{"formula": "C6H4O4", "sg": "P21/c", "xc": "rVV10", "energy of formation [eV per atom]": -0.29}